Simulation summary

| crystal | space group | case | method | result |
|---|---|---|---|---|
| Ga2S3 | Imm2 | (100) surface, ending in Ga2S3 over Ga2S3 | r2SCAN | outer atoms move out from slab middle (Ga) -0.33 Å |
| SbSc2Te(100) slab | P4/mmm, #123 | top layer a half-occupied layer of ScSb, then ScTe | r2SCAN+rVV10 | outer atoms move out from slab middle (Sc) -0.39 Å; outer atoms move out from slab middle (Sb) 0.10 Å |
| AlHoPt(100) slab | Pnma, #62 | top layer Ho, then Al | r2SCAN | outer atoms move out from slab middle (Ho) -0.21 Å |
| RhSi3Sm(100) slab | I4mm, #107 | top layer RhSi3Sm, then RhSi3Sm | r2SCAN | outer atoms move out from slab middle (Sm) -0.20 Å; outer atoms move out from slab middle (Si) -0.01 Å; outer atoms move out from slab middle (Rh) -0.06 Å |
| MnRh2Sc(001) slab | P4/mmm, #123 | top layer a half-occupied layer of Rh, then ScMn | r2SCAN | outer atoms move out from slab middle (Rh) -0.29 Å |
| Al3Pt5(100) slab | Pbam, #55 | top layer Pt, then Al | r2SCAN | outer atoms move out from slab middle (Pt) -0.36 Å |
| AuSn(100) slab | P2_1/m, #11 | top layer Sn, then Au | r2SCAN | outer atoms move out from slab middle (Sn) -0.02 Å |
| GaHf2(100) slab | I4/mcm, #140 | top layer Hf, then Ga | r2SCAN | outer atoms move out from slab middle (Hf) -0.28 Å |
| N4SiTi6(010) slab | Cmcm, #63 | top layer 2 Ti, then Si | r2SCAN | outer atoms move out from slab middle (Ti) -0.22 Å |
| Ge3NZr5(0001) slab | P6_3/mcm, #193 | top layer a half-occupied layer of Zr2N, then Zr3Ge3 | r2SCAN | outer atoms move out from slab middle (Zr) -0.03 Å; outer atoms move out from slab middle (N) -0.44 Å |
| Rb2SnTe5(101) slab | I4/mcm, #140 | top layer a half-occupied layer of RbTe, then Te | r2SCAN+rVV10 | outer atoms move out from slab middle (Te) -0.54 Å; outer atoms move out from slab middle (Rb) -0.39 Å |
| Gd2HfO5(001) slab | Cmcm, #63 | top layer Gd, then O | r2SCAN | outer atoms move out from slab middle (Gd) -0.22 Å |
| L21 Au2InSm(111) slab | - | top layer a half-occupied layer of In, then Au | r2SCAN | outer atoms move out from slab middle (In) -0.30 Å |
| CuPd3Zr2(100) slab | P4mm, #99 | top layer a half-occupied layer of ZrPd2, then ZrPdCu | r2SCAN | outer atoms move out from slab middle (Zr) -0.14 Å |
| O12Ru2ScSr6(001) slab | C2/m, #12 | top layer O, then 2 O | r2SCAN | outer atoms move out from slab middle (O) 0.01 Å |
| Sr2GaWO6 | P21/c | (10-2) surface, ending in half a plane of Ga over O | r2SCAN+U | outer atoms move out from slab middle (Ga) 0.04 Å |